Q: What does DFT-PBEsol give for Zr4GaSnC2 (P-6m2)?
A: The cell parameter a is 3.321 Å, the c lattice constant is 14.31 Å, the theoretical density is 7.013 g/cm3 and the avg. NN distance rNN is 2.469 Å.

Q: What does DFT-r2SCAN give for In3Rh2 (No. 164)?
A: The cell parameter a is 4.488 Å, the c lattice constant is 5.493 Å, the theoretical density is 9.536 g/cm3, the avg. NN distance rNN is 2.723 Å and the shortest interatomic distance is 2.719 Å.